Computed values

La5O10Te2Cl3 [C2/m, no. 12]
functional: r2SCAN + spin-orbit coupling
VB spin splitting: 0.00 meV
spin-splitting coefficient α_VB: 0.00 eV Å
CB spin splitting: 0.00 meV
spin-splitting parameter α of the conduction band: 0.00 eV Å

PbSrCs2F6 [Fm-3m, no. 225]
functional: r2SCAN + spin-orbit coupling
VB spin splitting: 0.00 meV
spin-splitting coefficient α_VB: 0.00 eV Å
CB spin splitting: 0.00 meV
spin-splitting parameter α of the conduction band: 0.00 eV Å